Simulation summary

formula & symmetry & theory & result \\
\hline
H1 O4 Sc1 Se1 Y2 & R-3m & r²SCAN+rVV10 & cell volume (hexagonal axes) 744.7 Å³; number of atoms in the cell 54 \\
InGa2B3N3P3 & P31m & PET-MAD-S 1.6 (machine-learned potential) & cell volume 149.4 Å³; number of formula units Z 1 \\
Cl1 O3 Rb1 & R3m & PBE+D3(BJ) & unit cell volume (hexagonal axes, 15 atoms) 268.8 Å³ \\
Pt1 S4 V1 & P2/m & rev-vdW-DF2 & unit cell volume (Z = 1) 108.4 Å³ \\
Ge2 Pt3 Si1 Ta3 & P-6 & GGA-PBEsol & unit-cell volume (9 atoms) 140.2 Å³ \\
calcite CaCO3 & R-3c & WC & conventional cell volume (hexagonal axes) 364.8 Å³; number of atoms in the cell 30; volume per atom 12.16 Å³ \\
spinel CdIn2O4 & Fd-3m & PBE+D3 & unit-cell volume 793.0 Å³; number of atoms in the cell 56 \\
O6 Sn1 Ta2 & C2/m & MACE-MPA-0 (machine-learned potential) & unit cell volume (Z = 2) 269.2 Å³ \\
As2 Na2 Pd1 & Cmcm & PET-OMat-S (machine-learned potential) & unit cell volume 466.2 Å³; number of formula units Z 4 \\
B1 O3 P1 Sr3 & P6_3/mmc & PET-MAD-S 1.6 (machine-learned potential) & cell volume (Z = 2) 304.9 Å³; volume per atom 19.06 Å³ \\
ordered TaAs0.25P0.75 & Cm & r²SCAN+SOC & conventional cell volume (16 atoms) 257.8 Å³ \\
Al1 Au2 Cr1 O4 & R-3m & r²SCAN+U & unit cell volume (hexagonal axes, Z = 3) 277.4 Å³ \\
Ag2 Au1 In1 & Pmmm & LDA & unit cell volume 68.66 Å³; number of formula units Z 1 \\
ordered Ga0.875Al0.125S & P3m1 & vdW-DF2 & unit-cell volume (16 atoms) 385.1 Å³; volume per atom 24.07 Å³ \\
Pt2 Ta1 W3 & Cmmm & r²SCAN & unit cell volume (12 atoms) 190.2 Å³; volume per atom 15.85 Å³ \\
La1 O8 V2 Y1 & I-4m2 & GGA-PBEsol & unit cell volume 337.3 Å³; number of formula units Z 2; volume per atom 14.05 Å³ \\
NiAs-type VP & - & GGA-PBE & unit-cell volume (Z = 2) 53.40 Å³ \\
Al1 Ba2 Ni1 & R3m & r²SCAN & unit cell volume (hexagonal axes) 444.7 Å³; number of formula units Z 3 \\
Co3 Cu1 Mo1 Ta1 & R3m & GGA-PBEsol & cell volume (hexagonal axes) 218.4 Å³; number of formula units Z 3 \\
Mg1 O2 Sn1 & Pmm2 & PBE+D3(BJ) & unit cell volume 259.8 Å³; number of atoms in the cell 16 \\
Fe2As & P-62m & GGA-PBE & conventional cell volume (9 atoms) 113.0 Å³; volume per atom 12.55 Å³ \\
Tl2TeCl2Br4 & C2/m & PET-MAD-S 1.6 (machine-learned potential) & unit cell volume (Z = 2) 580.1 Å³ \\
O6 S2 Ti3 Zr1 & C2/m & MACE-MPA-0+D3(BJ) (machine-learned potential) & volume of the conventional unit cell 307.6 Å³; number of formula units Z 2; volume per atom 12.82 Å³ \\
As6 Au1 Pd2 & Pca2_1 & r²SCAN & conventional cell volume 681.5 Å³; number of formula units Z 4; volume per atom 18.93 Å³ \\